r2SCAN predicts that Ga13O6Se9 [C2] has a density of 5.01 g/cm³, an energy above competing phases of 64 meV/atom and a cohesive energy of 3.87 eV/atom.

r2SCAN+rVV10 gives gallium selenide (Ga$_{7}$Se$_{10}$) [C2] a density of 5.03 g/cm³, an energy above competing phases of 30 meV/atom and a cohesive energy of 3.50 eV/atom.

r2SCAN predicts that Zn$_{2}$PN$_{3}$ [Cmc2$_{1}$] has a density of 5.39 g/cm³, an energy above competing phases of -202 meV/atom and a cohesive energy of 3.98 eV/atom.

r2SCAN predicts that Cu$_{3}$PSe$_{2}$S$_{2}$ [Pc] has a density of 4.92 g/cm³, an energy above competing phases of 8 meV/atom and a cohesive energy of 3.54 eV/atom.

r2SCAN predicts that a-CoFeSiP (atomic ratio Co:Fe:Si:P = 35:30:12:23) (remark: a learned potential made the glass) has a density of 7.00 g/cm³.

r2SCAN+rVV10 gives amorphous Ge40Se60 (remark: a learned potential made the glass) a density of 4.45 g/cm³.

r2SCAN predicts that lanthanum silver fluoride (LaAg$_{2}$F$_{6}$) [C2/m] (remark: elastically unstable) has a density of 4.98 g/cm³.

r2SCAN gives bismuth neptunium oxide (Bi$_{6}$NpO$_{12}$) [R$\bar{3}$] a density of 9.04 g/cm³, an energy above competing phases of -12 meV/atom and a cohesive energy of 4.44 eV/atom.